| Crystal | Symmetry | System | Method | Remark | Result |
|---|---|---|---|---|---|
| Ba2Au5In3 | P-4m2 | - | r2SCAN meta-GGA | - | density of states at the Fermi level 0.34 per eV per atom |
| SrGeH6 | Fm-3m | - | DFT (PBEsol) | without LO-TO splitting | highest optical phonon frequency at Γ 1918 cm-1 |
| KNaMnO2 | Cccm | - | r2SCAN meta-GGA | - | average spin moment ms per Mn site including the moments it induces 4.83 μB |
| La3AgSnSe7 | P63 | (10-10) surface | r2SCAN+rVV10 | - | surface energy γ 0.68 J/m2 |
| CdZnTe2 | P-4m2 | - | r2SCAN meta-GGA | - | VBM shift per unit temperature at 300 K excluding lattice expansion 0.13 meV/K; zero-point renormalization of the valence band maximum at fixed lattice parameters 19 meV; VBM renormalization at 300 K without thermal expansion 50 meV |
| Sr2AgZn6Al | C2/m | - | r2SCAN meta-GGA | - | EFG Vzz (Al) 1.28 ×10²¹ V/m²; EFG asymmetry (Al) 0.13; magnitude of the Al quadrupole coupling constant 4.54 MHz; highest zero-field quadrupole resonance frequency of the Al nuclei 1.36 MHz |
| CaY2O4 | Pnma | at 300 K | r2SCAN meta-GGA | - | lattice thermal conductivity κL in the a direction 2.1 W/(m K); LTC along the b-axis 4.7 W/(m K); lattice thermal conductivity along the c axis 2.1 W/(m K) |
| Cu2PS5 | P1 | - | r2SCAN+rVV10 | - | EFG Vzz (P) 2.45 ×10²¹ V/m²; EFG asymmetry (P) 0.59 |
| Ba2CeTa2N6 | I4/mmm | - | r2SCAN meta-GGA | - | splitting of the top two valence bands 0.21 eV |
| tellurium(VI) oxide | Pnma | - | r2SCAN shifted to the HSE06 gap | - | n (E ∥ a, λ = 589 nm) 2.14; nb(589 nm) 2.13; n (E ∥ c, λ = 589 nm) 2.11 |
| a-Ge34Si31Se35 | - | - | r2SCAN+rVV10 | a learned potential made the glass | dens. 4.07 g/cm3 |
| Ba2MgBr6 | P2_1/c | - | r2SCAN + spin-orbit coupling | - | valence-band spin splitting 0.00 meV; spin-splitting parameter α of the valence band 0.00 eV Å; SOC-induced conduction-band spin splitting 0.00 meV; linear spin-splitting coefficient of the conduction band 0.00 eV Å |
| elemental manganese | P4_132 | - | r2SCAN meta-GGA | - | vibrational free energy at 50 K 34 meV/atom; vibrational free energy at 100 K 32 meV/atom; vibrational free energy at 200 K 16 meV/atom; vibrational free energy at 298 K -10 meV/atom; vibrational free energy at 600 K -134 meV/atom; vibrational free energy at 1000 K -356 meV/atom |
| Rb2BiHBr6 | Cm | - | r2SCAN+rVV10 | - | average Bader volume per Rb atom 30.4 Å3; average Bader volume per Bi atom 22.2 Å3; average Bader volume per H atom 3.8 Å3; average Bader volume per Br atom 40.1 Å3 |
| TeAsCl | P3m1 | - | BEEF-vdW | - | reciprocal of the direction-averaged inverse hole effective mass 0.960 m_e; Voigt–Reuss–Hill shear modulus 11.84 GPa; Young's modulus (Voigt–Reuss–Hill average) 28.82 GPa; C11 64.46 GPa; C12 14.03 GPa |
| Ca5Al5Bi | P-6m2 | - | r2SCAN meta-GGA | - | plasma frequency ωp 1.17 eV; square root of the mean-square Fermi velocity 3.31 ×10⁵ m/s; figure of merit ρ0λ 127 ×10⁻¹⁶ Ω m²; lowest plasma frequency ωp 0.80 eV; ωp,max 1.32 eV; ρλ product along the best axis 101 ×10⁻¹⁶ Ω m² |